| crystal | symmetry | method | photomask dense-line image contrast [%] | best focus (BF) difference between two pitches on the photomask [nm] |
|---|---|---|---|---|
| LaHf₂Ir₂ | I4/mmm | Meep, on r2SCAN | 93.4 | 9.5 |